Calculated properties

Crystal	Space group	Theory	Result
CdIn2SnAs4	I-42m	r2SCAN+rVV10	rms displacement at 298 K (As, c) 0.106 Å; rms displacement at 298 K (As, perpendicular to c) 0.105 Å
Ge₂Si	I4/mcm	SG4	theoretical band gap 0.00 eV